1. SnIn2Se (I-42d, #122): r²SCAN+rVV10 bulk modulus 43 GPa